Compound, Symmetry, Method, Result
Cs1 F3 O1 V1, No. 99, r²SCAN+rVV10, unit-cell volume (Z = 1) 98.28 Å³
Hf4RhIn, P4/mmm, r2SCAN, unit-cell volume (Z = 1) 122.3 Å³
ScAu2Sn, P4/mmm, PBEsol, unit-cell volume (Z = 1) 76.29 Å³; volume per atom 19.07 Å³
S3 Ta1 Tl1, No. 62, r²SCAN+rVV10, unit-cell volume 459.6 Å³; number of atoms in the cell 20
TiW2Al6, C222, r2SCAN, unit-cell volume (18 atoms) 280.4 Å³; volume per atom 15.58 Å³
Al2 Cu1 Pt2, No. 156, r²SCAN+rVV10, unit-cell volume (5 atoms) 77.46 Å³
B3 In1 N4, No. 215, GFN1-xTB (tight binding), unit-cell volume 65.61 Å³; number of formula units Z 1
Fe3 Ni7 Pd1 Pt1, No. 47, EAM (force field), unit-cell volume 139.9 Å³; number of atoms in the cell 12
Cd3 S4 Se1 Zn2, No. 8, MACE-MPA-0 (machine-learned potential), unit-cell volume (20 atoms) 488.8 Å³
Cu1 Li2 Pt2 Zn1, No. 187, PBEsol, unit-cell volume (6 atoms) 78.54 Å³
Al1 Ge1 Nb1 O8 Si1, No. 119, SevenNet-l3i5 (machine-learned potential), unit-cell volume (24 atoms) 252.0 Å³
Al2 Ni3 Ti1, No. 164, r2SCAN, unit-cell volume (Z = 2) 147.1 Å³
Ag1 Ba1 Te3 Y1, No. 63, r²SCAN+rVV10, unit-cell volume (Z = 4) 769.2 Å³; volume per atom 32.05 Å³
CsCl-type InPd, -, PET-OMat-S (machine-learned potential), unit-cell volume 36.18 Å³; number of formula units Z 1; volume per atom 18.09 Å³
rammelsbergite (NiAs2), No. 58, PET-MAD-S 1.6 (machine-learned potential), unit-cell volume 97.88 Å³; number of formula units Z 2; volume per atom 16.31 Å³
Ca3 Ge1 N1, No. 221, PBE, unit-cell volume 112.2 Å³; number of formula units Z 1
Hf4 In1, No. 71, r2SCAN, unit-cell volume (10 atoms) 221.8 Å³
Ge3 Hf1 O16 Si4, No. 1, PBEsol, unit-cell volume (24 atoms) 397.0 Å³
Ba2 Cu1 Pd1, No. 160, r2SCAN, "unit-cell volume (hexagonal axes, Z = 3) 447.0 Å³; volume per atom 37.25 Å³"
HfSi5N8, R-3m, MACE-MPA-0+D3(BJ) (machine-learned potential), "unit-cell volume (hexagonal axes, 42 atoms) 382.9 Å³"
Cu1 Pt1 Zr4, No. 65, r2SCAN, unit-cell volume (Z = 2) 236.8 Å³; volume per atom 19.73 Å³
Cd2 Hg3 S2 Te6 Zn3, No. 5, r2SCAN, unit-cell volume 963.2 Å³; number of formula units Z 2; volume per atom 30.10 Å³
U3Si, Pm-3m, PBE, unit-cell volume 77.24 Å³; number of formula units Z 1; volume per atom 19.31 Å³
In4 Sr1, No. 74, r2SCAN, unit-cell volume 560.4 Å³; number of atoms in the cell 20